Crystal  Method  Result
C2/m Nb6C5(110) on Pmn2_1 Ag3PSe4(010)  r2SCAN+rVV10  minimum distance across the interface d_min 2.28 Å; interface dipole potential -1.29 eV
I4/mmm NbPd3(001) on Fd-3m zinc gallate (100)  r2SCAN+rVV10  minimum distance across the interface d_min 1.85 Å
P63/mcm Ti5Si3(10-11) on Ibam Ba2ZnBi2(011)  r2SCAN+rVV10  minimum distance across the interface d_min 2.67 Å; interface dipole potential 0.25 eV
I4/mcm dinickel boride (101) on C2/c lutetium niobate (110), lattice match 2  r2SCAN+rVV10  minimum distance across the interface d_min 1.91 Å; interface dipole potential 1.63 eV